Calculated properties

| crystal | symmetry | theory | magnetic hardness parameter √(K/(μ₀M_s²)) | theoretical (BH)_max [kJ/m³] | spin-only saturation magnetization μ₀M_s [T] |
|---|---|---|---|---|---|
| FeRh4ZnGa2 | P4/mmm | r2SCAN+SOC | 0.79 | 48 | 0.49 |
| Zr₃Co₈Ga | R3m, #160 | r2SCAN+SOC | 0.69 | 88 | 0.67 |